compound & space group & theory & result \\
\hline
Mg2Cd3Se2Te3 & I-4m2 & r2SCAN+D4 & cell volume 632.3 Å³; number of formula units Z 2; volume per atom 31.62 Å³ \\
Zn3SSe2 & P-3m1 & MACE-MPA-0 (machine-learned potential) & unit cell volume 110.1 Å³; number of formula units Z 1; volume per atom 18.35 Å³ \\
MgHgTe2 & P4/mmm & MACE-MPA-0 (machine-learned potential) & volume of the conventional unit cell 115.1 Å³; number of formula units Z 1 \\
ZrSi2O6 & C222 & PBE & unit-cell volume 313.8 Å³; number of formula units Z 2; volume per atom 17.44 Å³ \\
CsHgTaTe4 & I-4 & r2SCAN & cell volume V (14 atoms) 563.5 Å³ \\
YZrIrO6 & Pc & r2SCAN & cell volume (18 atoms) 221.4 Å³; volume per atom 12.30 Å³ \\
NaIO3 (sodium iodate) & R3c & PET-OMAD-S (machine-learned potential) & cell volume V (hexagonal axes, Z = 6) 454.1 Å³; volume per atom 15.14 Å³ \\
Sr2RuNbO6 & Fm-3m & SevenNet-l3i5 (machine-learned potential) & volume of the unit cell (40 atoms) 525.9 Å³ \\
Ca2GdNbO6 & P21 & r2SCAN & unit cell volume 263.2 Å³; number of atoms in the cell 20; volume per atom 13.16 Å³ \\
Na2TlNbO4 & I-42m & r2SCAN+D3(BJ) & volume of the unit cell 258.4 Å³; number of atoms in the cell 16 \\
TbNi2Ge2 & I4/mmm & r2SCAN & unit cell volume (10 atoms) 159.1 Å³; volume per atom 15.91 Å³ \\
BiThTe & P4/nmm & r2SCAN+rVV10 & volume of the unit cell (6 atoms) 186.5 Å³ \\